Computed values

orthorhombic PaSc2IO8 [Cmmm, #65] by r2SCAN shifted to the HSE06 gap => a-axis refractive index at 589 nm 2.43, real part of the refractive index for E ∥ b at 589 nm 2.21, c-axis refractive index at 589 nm 2.45
trigonal PuAgKCl6 [P-31c, #163] by r2SCAN+rVV10 shifted to the HSE06 gap => ordinary index n_o at 589 nm (E ⊥ c) 2.04, c-axis refractive index at 589 nm 1.84
monoclinic MgCaLiSiN3 [C2/m, #12] by r2SCAN shifted to the HSE06 gap => n at 589 nm along the indicatrix axis 4° from the crystallographic c axis 2.07, refractive index at 589 nm nearly normal to the bc plane 2.10, real part of the refractive index for E ∥ b at 589 nm 2.12
trigonal TaTiCrO6 [P-31c, #163] by r2SCAN+U shifted to the HSE06 gap => ordinary index n_o at 589 nm (E ⊥ c) 2.46, c-axis refractive index at 589 nm 2.29
monoclinic Mo3Ag2Te3O16 [C2, #5] by r2SCAN shifted to the HSE06 gap => real part of the refractive index for E ∥ b at 589 nm 2.25, n(589 nm) at 63° from the a axis 2.29, n at 589 nm along the indicatrix axis 25° from the crystallographic c axis 2.36
TbMnO4 [I41/amd] by r2SCAN+U shifted to the HSE06 gap => ordinary index n_o at 589 nm (E ⊥ c) 2.09, c-axis refractive index at 589 nm 2.33
orthorhombic SnO4Se [Ima2, #46] by r2SCAN shifted to the HSE06 gap => a-axis refractive index at 589 nm 1.92, real part of the refractive index for E ∥ b at 589 nm 1.93, c-axis refractive index at 589 nm 1.85
ZnCN2 [I-42d] by r2SCAN shifted to the HSE06 gap => ordinary index n_o at 589 nm (E ⊥ c) 1.73, c-axis refractive index at 589 nm 2.23
triclinic ordered Hf0.75Ti0.25O2 [P-1, #2] by r2SCAN shifted to the HSE06 gap => RI at 589 nm (vibration direction 10° from b) 2.14, n(589 nm) at 26° from the a axis 2.22, n at 589 nm along the indicatrix axis 16° from the crystallographic c axis 2.23
monoclinic TiCaGeO5 [C2/c, #15] by r2SCAN shifted to the HSE06 gap => RI (589 nm, ⊥ bc plane) 1.97, real part of the refractive index for E ∥ b at 589 nm 1.98, c-axis refractive index at 589 nm 2.15
monoclinic V2MnAg2SrO8 [C2/c, #15] by r2SCAN+U shifted to the HSE06 gap => real part of the refractive index for E ∥ b at 589 nm 2.21, n(589 nm) at 9° from the a axis 2.21, principal refractive index at 589 nm (axis nearly normal to the ab plane) 2.28
orthorhombic Al4As2O9 [Pbam, #55] by r2SCAN shifted to the HSE06 gap => a-axis refractive index at 589 nm 1.82, real part of the refractive index for E ∥ b at 589 nm 1.85, c-axis refractive index at 589 nm 1.85
SrSnBr4 [P2/m] by r2SCAN+rVV10 shifted to the HSE06 gap => a-axis refractive index at 589 nm 2.05, real part of the refractive index for E ∥ b at 589 nm 2.14, c-axis refractive index at 589 nm 2.15
monoclinic TbLaTl2Se4 [P2/m, #10] by r2SCAN+rVV10 shifted to the HSE06 gap => real part of the refractive index for E ∥ b at 589 nm 2.95, a-axis refractive index at 589 nm 2.95, refractive index n for 589 nm light polarised normal to (001) 3.01
triclinic V2CaO4 [P1, #1] by r2SCAN+U shifted to the HSE06 gap => n at 589 nm along the indicatrix axis 42° from the crystallographic c axis 2.10, RI at 589 nm (vibration direction 46° from b) 2.15, n(589 nm) at 59° from the a axis 2.19
orthorhombic Bi2CsCl7 [Cmmm, #65] by r2SCAN shifted to the HSE06 gap+SOC => a-axis refractive index at 589 nm 2.34, real part of the refractive index for E ∥ b at 589 nm 2.52, c-axis refractive index at 589 nm 3.06